Within r2SCAN+rVV10, GeTeSe (space group P1) is found to have a K/G of 1.65, a longitudinal speed of sound of 2.72 km/s, a S-wave velocity V_S of 1.58 km/s, an average sound velocity of 1.75 km/s, a Debye temperature of 167 K and a lower limit of lattice thermal conductivity of 0.34 W/m-K.

Within r2SCAN+U, NiCr3S6O24 (space group R3) (at 300 K) is found to have a C_V of 2.12 MJ/(m³ K).

AlZrHf2N (space group Cmcm) was studied in the bands' velocities (r2SCAN, with PBEsol's spin-orbit correction), where its bare plasma frequency from the r2SCAN functional, after any correction for spin-orbit effects equals 3.83 eV.

Within r2SCAN meta-GGA, Sr2PdAuN (space group P4/mmm) is found to have an E_form of -0.67 eV/atom.

Within r2SCAN meta-GGA, a neutral Ni vacancy (site 5 of 5) in MnPt3Ni8 (space group P2/m) (24-atom cell, from the pure elements) is found to have an energy of formation of 1.49 eV.

Within r2SCAN meta-GGA, GaIr2La2 (space group C2/c) is found to have an E_form of -0.85 eV/atom.

Within r2SCAN meta-GGA, V2InSn2 (space group Cmce) is found to have a paramagnetic Curie–Weiss temperature of -1660 K.

Within HSE06 hybrid DFT, NiPt2O6 (space group P-31m) is found to have a calculated E_g (one spin channel) of 3.32 eV.

Within r2SCAN+rVV10, Ge(100)/tetragonal HfO2(001) is found to have a separation work of 0.921 J/m2, a shortest interatomic distance across the interface of 1.93 Å and an interface dipole barrier of 0.223 eV.

Sc4Se5S (space group C2/m) was studied in r2SCAN meta-GGA, where its ⟨ω_ph⟩ equals 168 cm⁻¹, its equivalent Debye temperature for the first phonon frequency moment equals 323 K, its maximum phonon gap equals 0 cm⁻¹, its vibrational zero-point energy equals 31.3 meV per atom and its isochoric specific heat capacity (298 K) equals 0.386 J/g·K.

Bi2Te3(0001)/YNbO4(010) was studied in r2SCAN+rVV10, where its separation work equals 0.309 J/m2, its shortest interatomic distance across the interface equals 3.23 Å and its interface dipole barrier equals -0.216 eV.

glassy Si0.87P0.13O2.06 was studied in r2SCAN+rVV10 (remark: a learned potential made the glass; the cells have voids), where its harmonic phonon specific heat at 100 K equals 0.260 J/g·K, its harmonic phonon specific heat at 150 K equals 0.407 J/g·K, its harmonic phonon specific heat at 200 K equals 0.533 J/g·K, its harmonic phonon specific heat at 250 K equals 0.639 J/g·K, its harmonic phonon specific heat at room temperature equals 0.730 J/g·K and its harmonic phonon specific heat at 400 K equals 0.869 J/g·K.

Within r2SCAN+U, MnZnMg2O4 (space group I-42m) is found to have a K/G of 3.11, a longitudinal speed of sound of 6.84 km/s, a S-wave velocity V_S of 3.24 km/s, an average sound velocity of 3.65 km/s, a Debye temperature of 472 K and a lower limit of lattice thermal conductivity of 1.4 W/m-K.

Electrons in CaC6 (space group R-3m) was studied in r2SCAN with spin–orbit coupling (remark: The undoped crystal's own electrons and holes change the coefficient by 10 μV/K or more up to 10²⁰ per cm³ at 300 K, up to 10²¹ at 600 K and up to 10²¹ at 900 K, and the second set's often at heavier doping and lower temperature too. Those values hang on the overlap, and on giving electrons and holes the same relaxation time. r2SCAN can close a real gap. HSE06 gives these bands no gap), where its S (900 K, doping 1e+18 cm⁻³) equals -5 μV K⁻¹, its S (900 K, doping 1e+19 cm⁻³) equals -5 μV K⁻¹, its S (900 K, doping 1e+20 cm⁻³) equals -5 μV K⁻¹ and its S (900 K, doping 1e+21 cm⁻³) equals -5 μV K⁻¹.

Within r2SCAN meta-GGA, RhMg2GeSi (space group C2/m) is found to have a reflectivity at 450 nm of 49 %, a reflectivity at 550 nm of 44 %, a reflectivity at 633 nm of 49 % and a reflectivity at 650 nm of 50 %.

InHgPSe (space group R3m) was studied in r2SCAN+rVV10, where its 5d-projected electron count per Hg site in the occupied bands equals 9.9, its band center ε_5d − E_VBM of occupied Hg states equals -6.74 eV, its 5s-projected electron count per In site in the occupied bands equals 1.0, its band center ε_5s − E_VBM of occupied In states equals -6.21 eV, its 5p-projected electron count per In site in the occupied bands equals 1.6 and its 3p-projected electron count per P site in the occupied bands equals 3.9.

Within DFT (PBEsol), NiAuBaAs2 (space group I-4m2) is found to have a lowest ω_opt(Γ) (< 0 if imaginary) of -35.60 cm⁻¹.

Within r2SCAN with HSE06 band edges, Ag_In in chalcopyrite silver indium sulfide (space group I-42d) (remark: further charges may be stable) is found to have a number of unpaired electrons in the +1 charge state of 1, a number of unpaired electrons in the -1 charge state of 1 and a number of unpaired electrons in the -2 charge state of 0.00.

Within r2SCAN meta-GGA, OsCs4O6 (space group R-3c) is found to have a calculated minimum direct band gap of 1.90 eV and a calculated fundamental gap including spin–orbit effects of 1.73 eV.

Within r2SCAN meta-GGA, Ca5In4Ge (space group P4/mmm) is found to have a C_abs/V of a small sphere in water (400–700 nm) of 26 μm²/μm³ and a C_abs/V of a small sphere in water (700–1350 nm) of 5.3 μm²/μm³.

Within r2SCAN meta-GGA, RbZn4Sb3O12 (space group R3) is found to have an average volume per atom of 12.6 Å3/atom.

Within r2SCAN meta-GGA, copper(I) hexafluoroarsenate (space group C2/m) is found to have an E_above_hull of 98 meV per atom, a cohesive energy (E_coh) of 3.52 eV/atom and a ρ of 3.83 g cm⁻³.

Within r2SCAN meta-GGA, Al3Mn2 (space group I4/mmm) is found to have a nearest-neighbour Mn–Al distance of 2.63 Å.

Within r2SCAN with HSE06 band edges, N_S in GaY3S6 (space group Cmc2_1) (site 8b at 0.16 0.23 0.8, in the growth that favours it most) is found to have a defect formation enthalpy with the Fermi energy at midgap of 1.92 eV.